Computed values

formula & symmetry & case & theory & remark & result \\
\hline
Cd$_3$BeTe$_4$ & P$\bar{4}$3m & native Cd interstitial ($\mathrm{Cd_{i}}$) & r2SCAN+rVV10 with HSE06 band edges & - & zero-phonon line (ZPL) for electron capture at q = +1 1.06 eV; relaxation energy E$_{rel}$ (electron capture, initial charge +1) 0.36 eV; average phonon energy for electron capture in charge state +1 21 meV; Huang–Rhys factor S (lower bound, electron capture, q = +1) 16.8; classical barrier for electron capture by multiphonon emission at a center of charge +1 0.35 eV; vertical emission energy for radiative electron capture by the +1 state 0.71 eV \\
LiNbO3-type ZnGeO3 & R3c & Cr on Zn's site & r2SCAN with HSE06 band edges & further charges may be stable & zero-phonon line (ZPL) for electron capture at q = +2 2.61 eV; relaxation energy E$_{rel}$ (electron capture, initial charge +2) 0.94 eV; average phonon energy for electron capture in charge state +2 75 meV; Huang–Rhys factor S (lower bound, electron capture, q = +2) 12.6; classical barrier for electron capture by multiphonon emission at a center of charge +2 0.73 eV; vertical emission energy for radiative electron capture by the +2 state 1.66 eV \\
TiO$_2$(B) & C2/m & missing Ti atom (VTi), site 4i at 0.19 0 0.78 & r2SCAN with HSE06 band edges & - & zero-phonon line (ZPL) for electron capture at q = -1 2.28 eV; relaxation energy E$_{rel}$ (electron capture, initial charge -1) 1.55 eV; average phonon energy for electron capture in charge state -1 67 meV; classical barrier for electron capture by multiphonon emission at a center of charge -1 0.09 eV \\
Ge$_3$SiO$_8$ & P3$_2$21 & Al dopant on a Ge site (AlGe), site 3a at 0.27 0 2/3 & r2SCAN with HSE06 band edges & further charges may be stable & zero-phonon line (ZPL) for electron capture at q = 0 3.56 eV; relaxation energy E$_{rel}$ (electron capture, initial charge 0) 1.33 eV; average phonon energy for electron capture in charge state 0 83 meV; Huang–Rhys factor S (lower bound, electron capture, q = 0) 16.0; classical barrier for electron capture by multiphonon emission at a center of charge 0 0.94 eV; vertical emission energy for radiative electron capture by the 0 state 2.23 eV \\